Simulation summary

* PuInNa2I6 (R3): r²SCAN+U volume of the conventional unit cell (hexagonal axes) 1270 Å³, number of formula units Z 3
* Pb6CdTe7 (I4/mmm): r²SCAN volume of the conventional unit cell (Z = 2) 952.5 Å³, volume per atom 34.02 Å³
* InGd (R-3m): GGA-PBEsol volume of the conventional unit cell (hexagonal axes) 157.2 Å³, number of formula units Z 3
* WZr3 (Immm): SevenNet-0 (machine-learned potential) volume of the conventional unit cell 169.7 Å³, number of formula units Z 2